| crystal | space group | case | theory | remark | result | experiment |
|---|---|---|---|---|---|---|
| HgGaAsS | R3m | - | PBEsol | - | shear modulus (Hill average) 29.08 GPa; Young's modulus (Hill average) 75.73 GPa; elastic constant C11 102.7 GPa; elastic constant C12 40.19 GPa; elastic constant C13 40.51 GPa; elastic constant C33 129.8 GPa | - |
| RbNa₂P | Pmmn | - | PET-OMat-S (machine-learned potential) | - | bulk modulus 15 GPa | - |
| 4H-BaMnO₃ | P6₃/mmc | - | r2SCAN+U shifted to the HSE06 gap | - | refractive index at long wavelengths 2.32; electronic permittivity 5.40; refractive index at 589 nm 2.45; birefringence at long wavelengths 0.127; birefringence at 589 nm 0.159; Abbe number 13 | - |
| Ag₂CuS₂ | Immm | - | r2SCAN | - | field gradient Vzz (Ag) -11.1 ×10²¹ V/m²; field gradient's asymmetry (Ag) 0.83; field gradient Vzz (Cu) 1.90 ×10²¹ V/m²; field gradient's asymmetry (Cu) 0.39; quadrupole coupling size (Cu) 10.1 MHz; highest NQR line (Cu) 5.17 MHz | - |
| Y₄Mg₃Ag₁₀ | Cmce | - | r2SCAN | - | formation energy -0.3 eV/atom | - |
| Sc2NiAl4Si2 | I4/mmm | - | r2SCAN | - | wavelength (dip in reflectance) 540 nm; reflectance (dip in reflectance) 48 % | - |
| Ba₂SrIn₂ | P4/mbm | - | r2SCAN | - | field gradient Vzz (Ba) 9.61 ×10²¹ V/m²; field gradient's asymmetry (Ba) 0.12; quadrupole coupling size (Ba) 54.9 MHz; highest NQR line (Ba) 27.5 MHz; field gradient Vzz (Sr) 4.22 ×10²¹ V/m²; field gradient's asymmetry (Sr) 0.18 | - |
| Cu₂CaGeTe₄ | I4̄2m | -2.4% biaxial strain in the (100) plane | PBEsol+D3 | - | energy relative to the unstrained cell 2.893 meV/atom; mean in-plane stress, positive in tension -0.654 GPa | - |
| Be2(BO3)(OH)·H2O | P1 | - | r2SCAN+rVV10 | - | mean phonon frequency (Be) 703 cm-1; mean phonon frequency (H) 1659 cm-1; mean phonon frequency (B) 942 cm-1; mean phonon frequency (O) 527 cm-1 | - |
| Zr₂TiTe₄ | C2/m | - | r2SCAN+rVV10 | - | elastic constant (C44) 48.5 GPa; elastic constant (C55) 36.1 GPa; elastic constant (C66) 43.3 GPa; elastic constant (C15) -21.0 GPa; elastic constant (C25) 13.3 GPa; elastic constant (C35) 16.4 GPa | - |
| Sr₂Au₂SbP | P6̄m2 | - | r2SCAN+rVV10 | - | electrons per atom (filled shells, Au 5d) 9.7; band centre from the Fermi level (filled shells, Au 5d) -5.51 eV; electrons per atom (filled shells, Sb 5s) 1.7; band centre from the Fermi level (filled shells, Sb 5s) -10.24 eV; electrons per atom (filled shells, Sb 5p) 4.4; band centre from the Fermi level (filled shells, Sb 5p) -3.33 eV | - |
| C6H4CuN2O10 | C2/c | - | r2SCAN+rVV10 | - | magnetisation 0.053 T | - |
| Y5Ag4In | P4/mmm | - | r2SCAN | - | volume 24 Å³/atom | - |
| Au (111)/rock salt-type SrO (001) | - | - | r2SCAN+rVV10 with HSE06 band edges | - | electron barrier 3.16 eV | - |
| ScGa₆Al | P4/mmm | - | r2SCAN | - | states at the Fermi level 0.38 per eV per atom | - |
| K3La2ScSe6 | C2/m | - | r2SCAN+rVV10 | - | hole mass (along a) 0.73 m_e; hole mass (along b) 0.74 m_e; hole mass (normal to the ab plane) 3.4 m_e | - |
| melt-quenched amorphous C-H-Si (25 at.% H and 18 at.% Si, balance C, mass density 2.700 g cm⁻³) | - | - | r2SCAN+rVV10 | a learned potential made the glass | Young's modulus 274.592 GPa; mean bond length 1.727 Å; formation energy 0.358 eV/atom; pressure 14.491 GPa | - |
| CsVO₃ | Pbcm | - | r2SCAN | - | isochoric specific heat at 298 K 0.415 J/(g K) | - |
| Al₂GeS₄ | Cccm | - | r2SCAN | - | distance to the next valence band 0.08 eV | - |
| CoGa₃ (100)/CdTe (110) | - | - | r2SCAN+rVV10 | - | shortest distance across 2.58 Å | - |
| Hf₂AlGe₄ | P4̄m2 | - | r2SCAN | - | states at Fermi level with spin-orbit coupling 0.22 per eV per atom | - |
| AgCuSc₂O₄ | P6̄m2 | at 600 K | r2SCAN | - | lattice thermal conductivity within one 100 nm grain (a) 6.0 W/(m K); lattice thermal conductivity within one 100 nm grain (b) 6.0 W/(m K); lattice thermal conductivity within one 100 nm grain (c) 7.4 W/(m K) | - |
| Cu₄GeP₁₀ | R3m | - | HSE06 | - | theoretical least direct gap 1.44 eV; theoretical band gap with spin-orbit coupling 0.71 eV | - |
| K₃IrCl₆ | P2₁/c | - | r2SCAN+rVV10 | - | formation energy -1.7 eV/atom | K3IrCl6 (phase not stated): formation enthalpy -1565 kJ/mol |
| melt-quenched amorphous Zr₀.₆₃Ta₀.₂La₀.₁₇O₂.₀₂ | - | - | r2SCAN with HSE06's shift | a learned potential made the glass | theoretical Tauc gap 5.085 eV; refractive index at 633 nm 2.124 | - |
| BaSr2O3 | C2/m | - | PBEsol | - | shear modulus (Hill average) 49.42 GPa; Young's modulus (Hill average) 124.6 GPa; highest zone-centre vibration of the computed cell 412.4 cm⁻¹; energy relative to the Immm order -1.805 meV/atom; Poisson's ratio (Hill average) 0.261; longitudinal speed of sound in a polycrystal 5.259 km/s | - |
| RbAgTe | P6₃/mmc | at 300 K | r2SCAN+rVV10 | - | median free path (heat carriers) 23 nm; median speed (heat carriers) 1.7 km/s; median lifetime (heat carriers) 12 ps | - |
| LiBSe₂ | I4̄2d | - | r2SCAN | - | formation energy -0.7 eV/atom | - |
| MgCdZn4Te6 | P3m1 | - | SevenNet-l3i5 (machine-learned potential) | - | elastic constant C44 14.38 GPa; Poisson's ratio (Hill average) 0.318; longitudinal speed of sound in a polycrystal 3.491 km/s; transverse speed of sound in a polycrystal 1.802 km/s; elastic Debye temperature 190.2 K | - |
| Nb2AlB6 | P6/mmm | - | r2SCAN | - | nearest neighbours (B–B) 1.74 Å; nearest neighbours (Al–B) 2.41 Å; nearest neighbours (Nb–B) 2.43 Å | - |
| LiLaTe₂ | R3̄m | - | r2SCAN | - | volume 32 Å³/atom | - |
| berlinite (AlPO₄) | - | - | HSE06 | - | theoretical least direct gap 7.89 eV | - |